{"formula": "LaAuSb", "sg": "P6₃/mmc, #194", "xc": "HSE06 with spin–orbit coupling", "intrinsic carrier concentration at 300 K [cm⁻³]": 2.1e+19, "intrinsic carrier concentration at 600 K [cm⁻³]": 4.2e+19, "intrinsic carrier concentration at 900 K [cm⁻³]": 7.6e+19}
{"formula": "Sr₅Nb₂O₁₀", "sg": "C2, #5", "xc": "r2SCAN+rVV10", "net magnetization [Bohr magnetons per atom]": 0.00}
{"formula": "AgIn₃As₂Te₂", "sg": "P4̄m2, #115", "xc": "DFT-HSE06", "theoretical bandgap energy [eV]": 0.41}
{"formula": "SrRh₄Bi₁₂", "sg": "Im3̄, #204", "xc": "r2SCAN+rVV10", "real part of the dielectric function at 633 nm": -0.32, "ε2 at 633 nm": 33}
{"formula": "Ca4RhIn", "sg": "C2/c", "xc": "DFT-r2SCAN", "remark": "elastically unstable", "single-crystal elastic constant C11 [GPa]": 65.2, "single-crystal elastic constant C12 [GPa]": 14.4, "single-crystal elastic constant C13 [GPa]": 21.6, "single-crystal elastic constant C22 [GPa]": 57.1, "single-crystal elastic constant C23 [GPa]": 20.1, "single-crystal elastic constant C33 [GPa]": 46.8}
{"formula": "BaSrS₂", "sg": "P4/nmm, #129", "case": "at 300 K", "xc": "r2SCAN+rVV10", "κL ∥ a (within one 100 nm grain) [W/(m·K)]": 3.5, "b-axis lattice thermal conductivity of a single 100 nm grain [W/(m·K)]": 3.5, "κL ∥ c (within one 100 nm grain) [W/(m·K)]": 2.2}
{"formula": "NiRh₆Ga", "sg": "C2/m, #12", "xc": "DFT-r2SCAN", "shear modulus [GPa]": 111, "Young's modulus (Y) [GPa]": 290, "ν": 0.31, "density [g/cc]": 11.5, "inverse volume compressibility [GPa]": 248, "universal anisotropy index A^U": 0.56}
{"formula": "Ba₂YO₄", "sg": "I4/mmm, #139", "xc": "DFT-HSE06", "theoretical bandgap energy [eV]": 0.49}
{"formula": "LiO (101̄2)/CuRhO₂ (011̄2) stack", "xc": "r2SCAN+rVV10 with HSE06 band edges", "barrier height for holes going from LiO to CuRhO₂ [eV]": -0.425, "barrier height for electrons going from CuRhO₂ to LiO [eV]": 1.65}
{"formula": "CaYbNi₄Ge₂", "sg": "P6̄m2, #187", "xc": "DFT-r2SCAN", "number of 4s electrons per germanium atom in filled states": 1.4, "occupied Ge 4s band center relative to the Fermi level [eV]": -9.57, "number of 4p electrons per germanium atom in filled states": 3.4, "occupied Ge 4p band center relative to the Fermi level [eV]": -3.64}
{"formula": "Sc₂Ru₃Sn", "sg": "Cmmm, #65", "xc": "HSE12s", "lowest zone-centre optic mode frequency (negative when imaginary) [cm^-1]": 127.1}
{"formula": "ZnSe/In0.4375Ga0.5625As0.3125P0.6875 on Ge(110)", "xc": "HSE06 with spin–orbit coupling", "barrier height for holes going from ZnSe to In₀.₄₃₇₅Ga₀.₅₆₂₅As₀.₃₁₂₅P₀.₆₈₇₅ [eV]": -0.709, "theoretical bandgap of ZnSe [eV]": 2.319, "theoretical bandgap of In₀.₄₃₇₅Ga₀.₅₆₂₅As₀.₃₁₂₅P₀.₆₈₇₅ [eV]": 1.588}
{"formula": "TaPtGe", "sg": "Pnma", "xc": "DFT-r2SCAN", "zz component of the Ta electric-field-gradient tensor in its principal axis system [×10²¹ V/m²]": 4.10, "Ta quadrupolar coupling magnitude [MHz]": 314, "highest-frequency Ta NQR line [MHz]": 66.1, "zz component of the Ge electric-field-gradient tensor in its principal axis system [×10²¹ V/m²]": 1.70}
{"formula": "Sc₃Au", "sg": "Immm, #71", "xc": "DFT-r2SCAN", "maximum ρλ over the transport axes [×10⁻¹⁶ Ω m²]": 25.0}
{"formula": "Co₄Ni", "sg": "Immm, #71", "case": "-2% biaxial strain in the (100) plane", "xc": "DFT-PBEsol", "mean atomic volume [Å3/atom]": 10.1}
{"formula": "NaLi₂I₂Br", "sg": "Cmc2₁, #36", "xc": "r2SCAN+rVV10", "number of 5p electrons per iodine atom in filled states": 5.7, "normalized first moment of the occupied I 5p projected density of states about the VBM [eV]": -0.74, "number of 4p electrons per bromine atom in filled states": 5.8, "normalized first moment of the occupied Br 4p projected density of states about the VBM [eV]": -1.57}
{"formula": "AgAu15In4", "sg": "P4/mmm", "xc": "DFT-r2SCAN", "absorption cross section per unit volume of a small sphere in water from 400 to 700 nm [μm²/μm³]": 25, "absorption cross section per unit volume of a small sphere in water from 700 to 1350 nm [μm²/μm³]": 2.0}
{"formula": "YScO₃", "sg": "Pnma, #62", "xc": "DFT-r2SCAN", "remark": "without LO-TO splitting", "top zone-centre optical mode [cm^-1]": 667}
{"formula": "Nb₄W₃Mn", "sg": "P4/mmm, #123", "xc": "DFT-r2SCAN", "electronic density of states at the Fermi level N(EF) [per eV per atom]": 0.65}
{"formula": "Y₂HfN₃", "sg": "Immm, #71", "case": "Niᵢ center", "xc": "DFT-r2SCAN", "remark": "with the framework broken", "E_bind (single Ni interstitial) [eV]": -4.64}
{"formula": "BaSnO₃ (100)/ZrSiO₄ (110) stack", "xc": "r2SCAN+rVV10 with HSE06 band edges", "barrier height for holes going from BaSnO₃ to ZrSiO₄ [eV]": 0.688, "barrier height for electrons going from ZrSiO₄ to BaSnO₃ [eV]": -3.22}
{"formula": "LaIrC₂", "sg": "Cc, #9", "xc": "DFT-r2SCAN", "number of 5d electrons per lanthanum atom in filled states": 1.8, "occupied La 5d band center relative to the Fermi level [eV]": -3.79, "number of 4f electrons per lanthanum atom in filled states": 0.2, "occupied La 4f band center relative to the Fermi level [eV]": -2.38, "number of 5d electrons per iridium atom in filled states": 7.7, "occupied Ir 5d band center relative to the Fermi level [eV]": -3.31}
{"formula": "MnCo4", "sg": "I4/m", "case": "(110) surface, 3.9 Å film", "xc": "r2SCAN+rVV10", "work function φ [eV]": 4.76}
{"formula": "K₂NbBr₂Cl₄", "sg": "C2/m, #12", "xc": "r2SCAN+rVV10", "mean atomic volume [Å3/atom]": 28.1}